AgCsMgTe₂ (space group I4̄m2) | DFT (LDA) | volume of the conventional unit cell (Z = 2): 305.4 Å³
Au2Bi (space group Fd-3m) | DFT (PBEsol) | unit cell volume: 501.0 Å³ | number of formula units Z: 8
BiNbO₆Pb₂ (space group P4/mmm) | DFT (PBEsol) | unit cell volume (10 atoms): 149.8 Å³ | volume per atom: 14.98 Å³
titanium(IV) oxide (space group R3m) | rVV10 | unit cell volume (hexagonal axes, Z = 3): 104.3 Å³
lanthanum hexaboride (space group Pm3̄m) | DFT (LDA) | unit cell volume (7 atoms): 69.04 Å³ | volume per atom: 9.863 Å³
EuGeLi₂S₄ (space group I4̄2m) | r2SCAN+rVV10 | unit cell volume (Z = 2): 323.2 Å³
bct elemental tin (space group I4/mmm) | MACE-MPA-0 (machine-learned potential) (remark: doubtful: it relaxed to a cell whose proportions differ from the given one's by over 8%) | conventional cell volume (2 atoms): 54.95 Å³
KSTeY (space group R3m) | DFT (PBEsol) | volume of the conventional unit cell (hexagonal axes): 356.2 Å³ | number of formula units Z: 3
La₄O₇Pd (space group C2/m) | DFT (r2SCAN) | unit cell volume (Z = 2): 371.3 Å³
Ta4Ge (space group Cmmm) | DFT (r2SCAN) | cell volume (Z = 6): 521.4 Å³
AlAu₂GaY (space group P4/nmm) | DFT (r2SCAN) | conventional cell volume (10 atoms): 195.1 Å³
CrIrP₂Sr (space group I4̄m2) | DFT (r2SCAN) | unit cell volume: 185.8 Å³ | number of atoms in the cell: 10
NiPt3 (space group R-3m) | hybrid DFT (HSE06) (remark: doubtful) | unit cell volume (hexagonal axes, Z = 3): 174.6 Å³
benitoite-type BaO₉Si₃Ti | rigid-ion Morse (force field) | cell volume V: 385.9 Å³ | number of formula units Z: 2
Ge₂Se₂SnTe (space group Cmc2₁) | PET-OMat-S (machine-learned potential) | unit cell volume (24 atoms): 685.8 Å³
Al₂BaO₆Ti (space group R32) | r2SCAN+D3(BJ)-ATM | unit-cell volume (hexagonal axes, Z = 3): 320.7 Å³